Calculated properties

| Formula | Symmetry | Case | Method | Result |
|---|---|---|---|---|
| HfTi$_2$V | P4/mmm | - | r2SCAN | ε$_2$ at 3 eV excluding the intraband (Drude) term 18; ε$_2$ at 5 eV excluding the intraband (Drude) term 7.6 |
| (010)-oriented AuTe2Cl surface | Cmcm | top layer Cl, then 2 Te | r2SCAN+rVV10 | energy per unit area to cleave the crystal 42.7 meV Å⁻²; isotropic part of the surface stress tensor (positive for tension) 0.4 N/m |